CsOCN (caesium cyanate) in Ima2, no. 46 by r2SCAN meta-GGA → volume per atom 21.4 Å³/atom
CuTiY in P4/nmm, no. 129 by r2SCAN+D3(BJ) → volume per atom 19.8 Å³/atom
Rh2Ni in C2/m by DFT (PBEsol) → volume per atom 12.6 Å³/atom
AgCuLiCsBr4 in C2, no. 5 by DFT (PBEsol) → volume per atom 31.1 Å³/atom
CoZr3Si3 in Cmcm, no. 63 by r2SCAN meta-GGA → volume per atom 16.3 Å³/atom
OsSi4P4 in P1, +3% uniaxial strain along [010] by r2SCAN meta-GGA → volume per atom 17.2 Å³/atom
La2TiPd3As4 in P-4m2 by r2SCAN meta-GGA → volume per atom 20.1 Å³/atom
Ag2SiTe3 in Cmc21 by DFT (PBEsol) → volume per atom 29.4 Å³/atom